Simulation summary

CaOsF6 [R-3], 189Os Mössbauer spectrum by r2SCAN meta-GGA -> isomer shift against a source of ¹⁸⁹Ir (Os) 1.60 mm/s
Y5Os4Ge10 [P4/mbm], Mössbauer signal from 189Os nuclei by r2SCAN meta-GGA -> isomer shift against a source of ¹⁸⁹Ir (Os) 0.22 mm/s
Tb3OsO7 [Cmcm], Mössbauer signal from 189Os nuclei by r2SCAN meta-GGA -> isomer shift against a source of ¹⁸⁹Ir (Os) -0.19 mm/s
C3H8Cl5N2NaO2Os [P-1], 189Os Mössbauer spectrum by r²SCAN+rVV10 -> isomer shift against a source of ¹⁸⁹Ir (Os) 0.81 mm/s
K2SrOsO5 [Immm], 189Os Mössbauer spectrum by r2SCAN meta-GGA -> isomer shift against a source of ¹⁸⁹Ir (Os) -0.97 mm/s
BiFe2OsO8 [Cmmm], 189Os Mössbauer spectrum by r2SCAN meta-GGA -> isomer shift against a source of ¹⁸⁹Ir (Os) -0.62 mm/s